First-principles data

With DFT-r2SCAN, we obtain for orthorhombic Rh2Te in Pnma a NN Rh–Te separation of 2.49 Å.
Calculations on orthorhombic InI2F in Immm with r2SCAN+rVV10 yield a NN In–F separation of 2.13 Å and a NN In–I separation of 2.88 Å.
With DFT-r2SCAN, we obtain for Tm in R-3m a nearest-neighbour Tm–Tm distance of 3.48 Å.
Calculations on trigonal AsTe in P-3m1 with r2SCAN+rVV10 yield a nearest-neighbour As–As distance of 2.62 Å and a NN As–Te separation of 2.82 Å.
Calculations on tetragonal Y2RuPt in P4/mmm with DFT-r2SCAN yield a NN Y–Ru separation of 2.95 Å and a NN Y–Pt separation of 3.00 Å.
Calculations on AcCuAsH in P3m1 with DFT-r2SCAN yield a NN Cu–H separation of 1.71 Å, a NN Ac–H separation of 2.50 Å and a NN Cu–As separation of 2.50 Å.
With r2SCAN+U, we obtain for orthorhombic FeWO3F2 in Cmcm a NN W–O separation of 1.75 Å, a NN Fe–O separation of 1.97 Å and a NN W–F separation of 2.12 Å.
With DFT-r2SCAN, we obtain for double perovskite LiBa2OsO6 a NN Os–O separation of 1.89 Å, a NN Li–O separation of 2.16 Å and a NN Ba–O separation of 2.87 Å.